First-principles data

Calculations on AgInGeTe₄ (I4̄) with DFT-PBEsol yield a density of 5.833 g/cm3, an average nearest-neighbor distance of 2.659 Å, a lattice parameter along the a axis of 6.299 Å, a unit cell dimension c of 11.56 Å and an average nearest-neighbor distance around Te (CN = 3) of 2.720 Å.
Calculations on SrNbO₄ (P1̄) with r2SCAN+rVV10 yield a density of 4.44 g/cm3, a decomposition energy (negative if stable) of 91 meV atom⁻¹ and an atomization energy per atom of 6.22 eV per atom.
Calculations on SrLa₂ZnO₅ (P42₁2) with DFT-r2SCAN yield a density of 6.27 g/cm3, a decomposition energy (negative if stable) of 51 meV atom⁻¹ and an atomization energy per atom of 5.84 eV per atom.
Calculations on Ag₂Zn₂SiO₅ (P2₁) with DFT-r2SCAN yield a density of 5.95 g/cm3, a decomposition energy (negative if stable) of 48 meV atom⁻¹ and an atomization energy per atom of 4.34 eV per atom.